Simulation summary

Task: estimate the r2SCAN result for CaLaYAg (P4mm, no. 99).
Answer: formation energy per atom -0.13 eV atom⁻¹

Q: What does r2SCAN give for Y3Mg3CuAuGa (P-6, no. 174)?
A: The formation energy per atom is -0.51 eV atom⁻¹.

Q: What does r2SCAN give for CeCoIn5 (P4/mmm, no. 123)?
A: The formation energy per atom is -0.33 eV atom⁻¹.

Q: What does PET-OMat-S (machine-learned potential) give for Zr4IrGa (I422, no. 97)?
A: The formation energy per atom is -0.53 eV atom⁻¹.

Q: What does rVV10 give for HfVS4 (P-3m1, no. 164)?
A: The formation energy per atom is -1.28 eV atom⁻¹.

Task: estimate the PBEsol result for Mg5ZnSe (P4/mmm).
Answer: formation energy per atom -0.16 eV atom⁻¹

Task: estimate the r2SCAN result for ZrO2 (Pnma, no. 62).
Answer: formation energy per atom -3.64 eV atom⁻¹
In the lab, ZrO2 (monoclinic, P21/c) shows a formation enthalpy of -258.5 kcal/mol, or -3.737 eV/atom (298 K).

Task: estimate the r2SCAN result for ScVF6 (Fm-3m, no. 225).
Answer: formation energy per atom -3.73 eV atom⁻¹

Q: What does r2SCAN give for IrAlO4 (Pmmm, no. 47) (Pmmm ordered phase, 50% dissimilar pairs)?
A: The formation energy per atom is -1.82 eV atom⁻¹.

Q: What does LAK give for Ti3SnC (Pm-3m, no. 221)?
A: The formation energy per atom is -0.55 eV atom⁻¹.

Task: estimate the PBEsol result for Ti2AlN (P6_3/mmc, no. 194).
Answer: formation energy per atom -1.29 eV atom⁻¹

Task: estimate the r2SCAN result for YMgInSn (Pmmm).
Answer: formation energy per atom -0.52 eV atom⁻¹

Q: What does r²SCAN+rVV10 give for Y7RhBr12 (R-3, no. 148)?
A: The formation energy per atom is -1.84 eV atom⁻¹.

Task: estimate the r²SCAN0 result for BaSrTi2O6 (Fm-3m, no. 225).
Answer: formation energy per atom -3.47 eV atom⁻¹

Q: What does r2SCAN give for CaNb4O11 (P6322)?
A: The formation energy per atom is -3.02 eV atom⁻¹.

Task: estimate the HSE06 result for Sr3CaPd4Cu2Ge6 (Cm, no. 8).
Answer: formation energy per atom -0.65 eV atom⁻¹

Q: What does r²SCAN+U give for Ni3(P2O7)2 (P2_1/c, no. 14)?
A: The formation energy per atom is -1.96 eV atom⁻¹.

Q: What does r2SCAN give for marcasite-type FeP2 (Pnnm)?
A: The formation energy per atom is -0.43 eV atom⁻¹.
Experiment gives FeP2 (Pnnm) a formation enthalpy of -192 kJ/mol (298 K).

Q: What does r2SCAN give for CuV6O15 (Fmm2)?
A: The formation energy per atom is -2.35 eV atom⁻¹.

Task: estimate the PBEsol result for NaLiAuF6 (P-31c, no. 163).
Answer: formation energy per atom -1.79 eV atom⁻¹

Q: What does r2SCAN give for VFe4Al3 (P4/mmm)?
A: The formation energy per atom is -0.18 eV atom⁻¹.

Task: estimate the MACE-MPA-0 (machine-learned potential) result for V4C2InSn (P-6m2, no. 187).
Answer: formation energy per atom -0.38 eV atom⁻¹

Q: What does PBEsol give for Al3B3Sb4As2 (P3m1, no. 156)?
A: The formation energy per atom is 0.24 eV atom⁻¹.

Task: estimate the r2SCAN result for monoclinic ZrMo2O8 (C2/c, no. 15).
Answer: formation energy per atom -2.54 eV atom⁻¹